According to r²SCAN, Pt5AgZn6 (Cmmm) has a reflectance (450 nm) of 47 %, a reflectance (550 nm) of 56 %, a reflectance (633 nm) of 62 % and a reflectance (650 nm) of 63 %. At the r²SCAN level, Pd5MgP2 (#71) shows a resistivity times mean free path along worst axis of 18.2 ×10⁻¹⁶ Ω m². According to optB88-vdW, Na2TeI6 (P-31m) has a theoretical band gap of 1.36 eV. At the r2SCAN with HSE06 band edges level, F_O in BaGe4O9 (barium tetragermanate) (#150) (at (x, y, z) = (0.11, 0.79, 0.69), Wyckoff 6g) (remark: The perfect crystal gains by a distortion that a defect or a carrier set off in another calculation, so it is probably unstable at 0 K, and these numbers are for the undistorted form) shows a transition level above valence band (+1/-1) of 3.87 eV and a transition level below conduction band (+1/-1) of 1.33 eV. At the r2SCAN+rVV10 level, WRuO5 (#12) shows a volume of 14.1 Å³/atom. According to r²SCAN, the (111) surface of AuCu3-type YSn3 (Pm-3m) (ending in YSn3 over YSn3) has a work function of 3.94 eV. At the HSE level, Sn_Bi in α-bismuth sesquioxide (#14) (crystallographic site 4e, x/a = 0.02, y/b = 0.18, z/c = 0.36) shows a transition level above valence band (+1/-1) of 2.06 eV and a transition level below conduction band (+1/-1) of 1.31 eV. According to r²SCAN, Hf2Mo3Si4 (P21/c) has a field gradient Vzz (Hf) of -3.28 ×10²¹ V/m², a field gradient's asymmetry (Hf) of 0.33, a quadrupole coupling size (Hf) of 267 MHz and a highest NQR line (Hf) of 56.6 MHz. According to r²SCAN, TiZnCu2S4 (#121) has a static dielectric constant of 13.2. At the TM level, Vac_Au[0] in BiAuPdPt (#216) (32-atom supercell, referenced to the pure elements) (remark: doubtful: it includes the strain energy of another functional's geometry) shows a formation energy of 1.04 eV. At the r²SCAN level, RhLi (#187) shows a unscreened plasma energy of free electrons of 6.97 eV, a least unscreened plasma energy over polarisations of 0.52 eV, a lowest plasmon of 8.37 eV, a plasmonic quality −ε1/ε2 at 633 nm of 0.59 and a sunlight absorbed by an opaque piece of 33 %. At the r2SCAN+rVV10 level, ZnSiSb2 (#122) (at a temperature of 300 K) shows a frequency below which heat is carried in 100 nm grains (50%) of 64 cm-1 and a frequency below which heat is carried in 100 nm grains (90%) of 114 cm-1. According to r2SCAN shifted to the HSE06 gap, TaGaLi4O6 (#5) has a refractive index at 589 nm (perpendicular to the ab plane) of 1.88, a refractive index at 589 nm (along b) of 1.95 and a refractive index at 589 nm (along a) of 1.96. At the r²SCAN level, Bi4Rh6Mg (#187) shows a states at the Fermi level per eV per atom of its element (Rh 4d) of 0.69, a states at the Fermi level per eV per atom of its element (Bi 6s) of 0.072 and a states at the Fermi level per eV per atom of its element (Bi 6p) of 0.31. At the HSE level, Ti7Be4PbSr6BaO26 (#8) shows a theoretical band gap of 3.24 eV. At the HSE level, RhTiGe (#194) shows an elastic constant C33 of 276.0 GPa, an elastic constant C44 of 40.06 GPa, a Poisson's ratio (Hill average) of 0.349, a longitudinal speed of sound in a polycrystal of 5.758 km/s, a transverse speed of sound in a polycrystal of 2.771 km/s and an elastic Debye temperature of 381.2 K. According to HSE06 with spin–orbit coupling, hole carriers in Ba3P2Se4O4 (#2) has a highest power factor over relaxation time (300 K) of 4.6 ×10¹⁰ W/(m K² s), a highest power factor over relaxation time (600 K) of 8.3 ×10¹⁰ W/(m K² s) and a highest power factor over relaxation time (900 K) of 11 ×10¹⁰ W/(m K² s). According to r²SCAN, Ru2Y3Si4 (#12) has an electrons per atom (filled shells, Y 4d) of 2.1, a band centre from the Fermi level (filled shells, Y 4d) of -2.53 eV, an electrons per atom (filled shells, Ru 4d) of 7.5, a band centre from the Fermi level (filled shells, Ru 4d) of -2.67 eV, an electrons per atom (filled shells, Si 3p) of 2.8 and a band centre from the Fermi level (filled shells, Si 3p) of -3.18 eV. At the HSE level, AsBr5Cl6 (P-1) shows a theoretical band gap of 2.01 eV. At the r2SCAN+rVV10 level, NbCoCs2S4 (#2) shows an electron mass (along [110]) of 1.2 m_e, an electron mass (at 21° from [1−10]) of 3.3 m_e and an electron mass (at 2° from the normal to the ab plane) of 22 m_e. At the r²SCAN level, CrTa2Ti (#123) shows a states at the Fermi level per eV per atom of its element (Ti 3d) of 1.48, a states at the Fermi level per eV per atom of its element (Ta 5d) of 0.84 and a states at the Fermi level per eV per atom of its element (Cr 3d) of 1.13. According to r2SCAN with HSE06 band edges, P_Si in ZnBeSi2As4 (#82) (Wyckoff 2d, x = 0, y = 0.5, z = 0.75, most favourable chemical potentials for this defect) has a formation energy with Fermi level at valence band top (charge +1) of 0.21 eV, a formation energy with Fermi level at valence band top (charge 0) of 1.56 eV and a formation energy with Fermi level at valence band top (charge -1) of 3.25 eV. According to r2SCAN+rVV10, UBaTe4 (#12) (at a temperature of 600 K) (remark: metallic, and in good metals electrons carry most of the heat; the lattice part leaves out scattering by electrons, so may be too high) has a lattice thermal conductivity of 0.66 W/(m K), an isotopically pure lattice thermal conductivity of 0.66 W/(m K), a lattice thermal conductivity in 100 nm grains of 0.58 W/(m K), a lattice thermal diffusivity of 0.55 mm²/s, an isochoric heat capacity of 1.19 MJ/(m³ K) and a heat capacity weighted anharmonic linewidth percent of frequency of 4.5. According to r²SCAN, RuSrBa2O6 (#225) has an interband ε2 (3 eV) of 4.7 and an interband ε2 (5 eV) of 0.15. At the r²SCAN level, BiGaRh2Nb2 (#122) shows a field gradient Vzz (Nb) of -3.22 ×10²¹ V/m², a field gradient's asymmetry (Nb) of 0.96, a quadrupole coupling size (Nb) of 24.9 MHz, a highest NQR line (Nb) of 3.82 MHz, a field gradient Vzz (Rh) of -7.22 ×10²¹ V/m² and a field gradient's asymmetry (Rh) of 0.95. At the AM05 level, Zr4CN3 (#166) (under 3 GPa) shows a density of states within about 0.2 eV of the Fermi level of 0.303 states/eV per atom. According to r²SCAN, ScMn2SrAsO3(101) surface (#107) has a surface energy of 0.87 J/m2. According to GGA-PBEsol, WTi3Si4 (Pmm2) has a theoretical band gap of 0.00 eV. According to r²SCAN, Sn2PtMg6 (#71) has a shear modulus of 19.2 GPa, a Young's modulus of 51.1 GPa, a Poisson ratio of 0.33, a density of 4.45 g/cm³, a hydrostatic bulk modulus of 50.5 GPa and a universal anisotropy index of 0.44. At the HSE level, Ta3VS6 (P6322) shows a theoretical band gap of 0.00 eV. Measurements on it find a band gap of 0 eV (metallic, no gap). According to r2SCAN+U+rVV10, CuIBr (#14) has a width of hyperbolic range of 2.59 eV and a mean interband ε2 from 800 to 2500 nm of 6.8. According to r²SCAN, Ca2HfNbN4 (P2/m) has a states at Fermi level with spin-orbit coupling of 0.22 per eV per atom and a cohesive energy with spin-orbit coupling of 6.05 eV/atom.